DFT results

Ti2SiP3 [P-4m2]
functional: r2SCAN meta-GGA
mean Bader basin volume (Ti): 9.2 Å³
mean Bader basin volume (Si): 12.7 Å³
mean Bader basin volume (P): 18.3 Å³

thallium strontium bromide TlSrBr3 [P21/m]
functional: r²SCAN+rVV10
volume: 36.3 Å³ per atom

Sc7SiS5 [Cmcm]
functional: r2SCAN meta-GGA
formation energy: -1.78 eV per atom

CsK2RbAu2P2 [Pm], +2% biaxial strain in the (001) plane, other dimensions held
functional: DFT (PBEsol)
lowest optical phonon at the zone centre (negative if imaginary): 34.47 cm⁻¹

lanthanum zinc silicide La5ZnSi2 [I4/mcm]
functional: r2SCAN meta-GGA
hydrostatic bulk modulus: 40.1 GPa

monoclinic barium bismuthate [C2/m]
functional: GW (G0W0@HSE06)
calculated least direct gap: 2.16 eV
quasiparticle weight at valence top: 0.76
quasiparticle weight at conduction bottom: 0.78
calculated band gap with spin-orbit coupling: 1.01 eV
calculated least direct gap with spin-orbit coupling: 2.11 eV

silver zinc gallium oxide AgZn2GaO4 [I-42m], point defect Ni_Zn
functional: r²SCAN with HSE06 band edges
remark: further charges may be stable
zero phonon line (hole capture at charge 0): 0.86 eV
relaxation energy (hole capture at charge 0): 0.32 eV
mean phonon energy (hole capture at charge 0): 33 meV
lower bound on the Huang Rhys factor (hole capture at charge 0): 9.8
classical barrier to nonradiative capture (hole capture at charge 0): 0.22 eV
emission peak if radiative (hole capture at charge 0): 0.53 eV

Mg2GaSbN4 [Pmn21], Sb vacancy, in equilibrium with the phases into which the crystal would decompose
functional: r²SCAN with HSE06 band edges
formation energy with Fermi level at valence band top (charge +3): 1.44 eV
formation energy with Fermi level at valence band top (charge +2): 2.67 eV
formation energy with Fermi level at valence band top (charge +1): 4.15 eV
formation energy with Fermi level at valence band top (charge -1): 8.61 eV
formation energy with Fermi level at valence band top (charge -2): 11.86 eV
formation energy with Fermi level at valence band top (charge -3): 14.68 eV

ordered NbSe0.75S0.25 [P-6m2]
functional: PET-OMAD-S (machine-learned potential)
elastic Debye temperature: 379.5 K

cubic boron nitride, Si_B-V_N
functional: r2SCAN meta-GGA
transition level above valence band (+2/+1): 1.97 eV
transition level above valence band (+1/0): 2.24 eV
transition level above valence band (0/-1): 3.41 eV
transition level above valence band (-1/-2): 4.01 eV

radium cerium vanadium oxide RaCe2VO5 [Immm]
functional: HSE06 hybrid DFT
calculated band gap: 1.25 eV

GdNi(SO4)(OH)3 [Pnma]
functional: r²SCAN+U
mean spins with what they induce (Gd): 7 μB
mean spins with what they induce (Ni): 2 μB

calcium zinc silicide CaZnSi [I41md]
functional: DFT (PBEsol)
resistivity times mean free path, ρλ (in the basal plane): 14.64 10⁻¹⁶ Ω m²
resistivity times mean free path, ρλ (along c): 39.00 10⁻¹⁶ Ω m²
Poisson's ratio (Hill average): 0.249
longitudinal speed of sound in a polycrystal: 5.628 km/s
transverse speed of sound in a polycrystal: 3.252 km/s
elastic Debye temperature: 392.6 K

barium hexafluorozirconate [R-3]
functional: r2SCAN meta-GGA
hole mass (in the ab plane): 8.4 m_e
hole mass (along c): 24 m_e

InTaO4(010) (wolframite type) with an Al3Sc(111) overlayer
functional: r²SCAN+rVV10
spacing: 1.75 Å

Sc4GeS2 [P21/m], point defect Pb_Ge, 1/4 substitution
functional: DFT-LDA
density of states within about 0.4 eV of the Fermi level: 0.685 states/eV per atom

bismuth indium sulfide BiInS2 [R-3m]
functional: r²SCAN+rVV10
volume: 25.4 Å³ per atom

BaSrSiSe4 [P21/m]
functional: HSE06 hybrid DFT
calculated least direct gap: 3.08 eV
calculated band gap with spin-orbit coupling: 3.02 eV

Cr2NiB2 [Immm]
functional: r2SCAN meta-GGA
elastic constant (C11): 431 GPa
elastic constant (C12): 145 GPa
elastic constant (C13): 156 GPa
elastic constant (C22): 497 GPa
elastic constant (C23): 42.9 GPa
elastic constant (C33): 359 GPa

RbCuSeTe2 [C2/c]
functional: r2SCAN meta-GGA
lowest optical phonon at the zone centre (negative if imaginary): -27.77 cm⁻¹

barium iridium oxide BaIrO4 [P-1]
functional: r2SCAN meta-GGA
shear modulus: 23.3 GPa
Young's modulus: 62.7 GPa
Poisson ratio: 0.34
density: 6.62 g/cm³
hydrostatic bulk modulus: 59.5 GPa
universal anisotropy index: 3.1

MgHgZn2Te4 [I-42m]
functional: r2SCAN meta-GGA
lowest optical phonon at the zone centre (negative if imaginary): 36.75 cm⁻¹
mean lattice thermal conductivity at 300 K: 2.461 W/(m K)
lattice thermal conductivity across the c axis at 300 K: 2.617 W/(m K)
lattice thermal conductivity along the c axis at 300 K: 2.150 W/(m K)
mean lattice thermal conductivity at 300 K with a single isotope of each element: 2.497 W/(m K)

BaZnBi2 [I4/mmm], Zn 2p core level, reference: zinc, in space group 194
functional: r2SCAN meta-GGA
binding energy from the Fermi level: 1021.95 eV
binding energy shift: 0.15 eV
initial state part of the shift: -0.26 eV
screening part of the shift: 0.41 eV

CaZn3Al4 [P4/mmm]
functional: DFT (PBEsol)
lowest optical phonon at the zone centre (negative if imaginary): 89.02 cm⁻¹
resistivity from phonons at 300 K (in the basal plane): 8.465 μΩ cm
resistivity from phonons at 300 K (along c): 22.02 μΩ cm
electron-phonon coupling constant λ: 0.330
electrons' mean free path at 300 K: 14.46 nm